First-principles data

## MgMnPd6 in I4mm
PBEsol results
cell volume (16 atoms): 233.8 Å³

## Cu2HfTe3 in C2/m
r2SCAN results
cell volume: 613.4 Å³
number of formula units Z: 4